Q: What does BEEF-vdW give for Fe13In2Ga in Amm2?
A: The magnetization M is 1.97 Bohr magnetons per atom.

Task: estimate the optB86b-vdW result for TbGaI in #164 (remark: 4f moments left out).
Answer: magnetization M 0.00 Bohr magnetons per atom

Q: What does DFT (r2SCAN) give for La10Ga3Te3 in #189?
A: The magnetization M is 0.21 Bohr magnetons per atom.

Task: estimate the r2SCAN+rVV10 result for MoNO2F5 in #1.
Answer: magnetization M 0.00 Bohr magnetons per atom

Q: What does r2SCAN+rVV10 give for Rb2NaSbSe2S2 in Fmm2?
A: The magnetization M is 0.00 Bohr magnetons per atom.

Task: estimate the optB86b-vdW result for InGaAlVAs4 in Pm.
Answer: magnetization M 0.25 Bohr magnetons per atom

Task: estimate the r2SCAN+rVV10 result for Mn4Rh4Bi3Sb in #215.
Answer: magnetization M 1.26 Bohr magnetons per atom

Q: What does r2SCAN+rVV10 give for Cs2Te5 in Cmcm?
A: The magnetization M is 0.00 Bohr magnetons per atom.

Q: What does DFT (r2SCAN) give for VNi4Ir in #12?
A: The magnetization M is 0.13 Bohr magnetons per atom.

Q: What does DFT (r2SCAN) give for ordered TiTa1.5Nb0.5 in #11?
A: The magnetization M is 0.00 Bohr magnetons per atom.

Q: What does DFT (r2SCAN) give for ScTi5Co6 in Immm?
A: The magnetization M is 0.39 Bohr magnetons per atom.

Q: What does DFT (r2SCAN) give for Ru4Rh3Co in #6 ((001) in-plane biaxial strain of +0.8%)?
A: The magnetization M is 0.31 Bohr magnetons per atom.

Q: What does r2SCANh give for Ag12Al11SbSe12S12 in P1?
A: The magnetization M is 0.00 Bohr magnetons per atom.

Q: What does DFT (r2SCAN) give for SnSi23 in #156?
A: The magnetization M is 0.00 Bohr magnetons per atom.

Task: estimate the DFT (r2SCAN) result for ZnSiO3 in P21.
Answer: magnetization M 0.00 Bohr magnetons per atom

Task: estimate the WC result for lanthanum ferrite in #221.
Answer: magnetization M 0.53 Bohr magnetons per atom
Experimentally, LaFeO3 (orthorhombic perovskite, Pnma) has a saturation moment per atom of 0.0088 μB (single crystal, in a saturating field, weak ferromagnetic moment of canted antiferromagnet, bulk).

Q: What does DFT (r2SCAN) give for Sc3VO6 in #146?
A: The magnetization M is 0.20 Bohr magnetons per atom.

Task: estimate the HSEsol result for gamma-tungsten oxide (W18O49).
Answer: magnetization M 0.00 Bohr magnetons per atom

Task: estimate the DFT (r2SCAN) result for Nb2Au2Hg7Pb5S4 in #156 (remark: the magnetic order is undecided).
Answer: magnetization M 0.03 Bohr magnetons per atom

Task: estimate the DFT (r2SCAN) result for Ag2InBTe4 in #82.
Answer: magnetization M 0.00 Bohr magnetons per atom

Task: estimate the DFT (r2SCAN) result for a (11-20)-oriented Co4NiAl3 surface in #160 (film thickness 6.5 Å).
Answer: magnetization M 0.96 Bohr magnetons per atom

Q: What does DFT (r2SCAN) give for MnFe4 in #87?
A: The magnetization M is 2.85 Bohr magnetons per atom.

Task: estimate the DFT (r2SCAN) result for orthorhombic TmAlO3 (remark: 4f moments left out).
Answer: magnetization M 0.00 Bohr magnetons per atom

Q: What does r2SCAN+rVV10 give for SrGaGe2 in #164?
A: The magnetization M is 0.00 Bohr magnetons per atom.

Q: What does DFT (LDA) give for CsCl-type cobalt monosilicide in #221 ((001) in-plane biaxial strain of -0.75%)?
A: The magnetization M is 0.13 Bohr magnetons per atom.

Task: estimate the PBEsol+SOC result for MnPtNi2 in #123 (cell parameters taken from MnPtPd2).
Answer: magnetization M 1.29 Bohr magnetons per atom

Task: estimate the DFT (r2SCAN) result for V2Ir9Zn in #123.
Answer: magnetization M 0.00 Bohr magnetons per atom

Q: What does HSE06+D3 give for chalcopyrite AgAlSe2 in I-42d?
A: The magnetization M is 0.00 Bohr magnetons per atom.

Task: estimate the DFT (r2SCAN) result for Sc12Ni6Al in Im-3.
Answer: magnetization M 0.12 Bohr magnetons per atom

Q: What does DFT (r2SCAN) give for LiB2O2N in #119?
A: The magnetization M is 0.00 Bohr magnetons per atom.

Q: What does r2SCAN+U give for CsCeMnCl7 in #131?
A: The magnetization M is 0.00 Bohr magnetons per atom.

Task: estimate the DFT (r2SCAN) result for Ti3Ni4Ga in #123.
Answer: magnetization M 0.00 Bohr magnetons per atom